We ran r2SCAN+rVV10 on Sr3AsN in Pnma and found that its vibrational entropy (50 K) is 27.0 J/(mol K), its vibrational entropy (100 K) is 73.0 J/(mol K), its vibrational entropy (200 K) is 141.0 J/(mol K), its vibrational entropy (298 K) is 186.0 J/(mol K), its vibrational entropy (600 K) is 270.5 J/(mol K) and its vibrational entropy (1000 K) is 333.5 J/(mol K).
When AgInGeSe4 in I-4 is calculated with r2SCAN+rVV10, the isochoric heat capacity (50 K) is 72.8 J/(mol K), the isochoric heat capacity (100 K) is 122.5 J/(mol K), the isochoric heat capacity (200 K) is 156.8 J/(mol K), the isochoric heat capacity (298 K) is 165.9 J/(mol K), the isochoric heat capacity (600 K) is 172.2 J/(mol K) and the isochoric heat capacity (1000 K) is 173.6 J/(mol K).
We ran r²SCAN on cubic HfMnRu₂ in Fm3̄m, No. 225 and found that its energy above hull is 51 meV/atom, its cohesive energy is 5.99 eV/atom, its states at Fermi level is 0.64 per eV per atom, its unenhanced Sommerfeld coefficient is 6.00 mJ/(mol K²), its density is 11.83 g/cm³ and its formation energy with spin-orbit coupling is -0.445 eV/atom.
We ran r²SCAN on tetragonal BaSr₂Au₄ in I4̄2d, No. 122 and found that its energy above hull is 70 meV/atom, its cohesive energy is 3.52 eV/atom, its states at Fermi level is 0.40 per eV per atom, its unenhanced Sommerfeld coefficient is 6.65 mJ/(mol K²), its density is 8.80 g/cm³ and its formation energy with spin-orbit coupling is -0.728 eV/atom.
We ran r²SCAN on cubic Ba₄SrB₃N₆ in Im3̄m, No. 229 and found that its energy above hull is 47 meV/atom, its cohesive energy is 5.24 eV/atom, its states at Fermi level is 0.67 per eV per atom, its unenhanced Sommerfeld coefficient is 22.1 mJ/(mol K²) and its density is 4.88 g/cm³.
When monoclinic Bi₃InMo₂O₁₂ in C2/c, No. 15 is calculated with r²SCAN, the isochoric heat capacity (50 K) is 90 J/(mol K), the isochoric heat capacity (100 K) is 185 J/(mol K), the isochoric heat capacity (200 K) is 297 J/(mol K), the isochoric heat capacity (298 K) is 353 J/(mol K), the isochoric heat capacity (600 K) is 418 J/(mol K) and the isochoric heat capacity (1000 K) is 437 J/(mol K).
When orthorhombic BaDy₂CuO₅ in Pnma, No. 62 is calculated with r²SCAN, the vibrational entropy (50 K) is 17.1 J/(mol K), the vibrational entropy (100 K) is 62.1 J/(mol K), the vibrational entropy (200 K) is 149.4 J/(mol K), the vibrational entropy (298 K) is 218.7 J/(mol K), the vibrational entropy (600 K) is 360.9 J/(mol K) and the vibrational entropy (1000 K) is 472.5 J/(mol K).
When Mg2Ru2Ga3 in C2/m is calculated with PBEsol+DMFT, the electronic heat capacity coefficient γ is 10.311 mJ/(mol K²).
When hexagonal CrMnPt₆ in P6̄m2, No. 187 is calculated with r²SCAN, the energy above hull is 72 meV/atom, the cohesive energy is 5.45 eV/atom, the states at Fermi level is 1.08 per eV per atom, the unenhanced Sommerfeld coefficient is 20.40 mJ/(mol K²), the density is 17.69 g/cm³ and the formation energy with spin-orbit coupling is -0.337 eV/atom.
When cubic HfNiIrIn in F4̄3m, No. 216 is calculated with r²SCAN, the energy above hull is 57 meV/atom, the cohesive energy is 5.72 eV/atom, the states at Fermi level is 0.31 per eV per atom, the unenhanced Sommerfeld coefficient is 2.92 mJ/(mol K²), the density is 13.9 g/cm³ and the formation energy with spin-orbit coupling is -0.579 eV/atom.
We ran r²SCAN on orthorhombic MgMn₆Ge₆ in Immm, No. 71 and found that its energy above hull is 59 meV/atom, its cohesive energy is 3.54 eV/atom, its states at Fermi level is 0.35 per eV per atom, its unenhanced Sommerfeld coefficient is 10.8 mJ/(mol K²) and its density is 6.74 g/cm³.
When rhombohedral MnTeF₂ in R3̄m, No. 166 is calculated with r2SCAN+U+rVV10, the energy above hull is 252 meV/atom, the states at Fermi level is 0.30 per eV per atom, the unenhanced Sommerfeld coefficient is 2.84 mJ/(mol K²), the density is 4.46 g/cm³ and the formation energy with spin-orbit coupling is -1.963 eV/atom.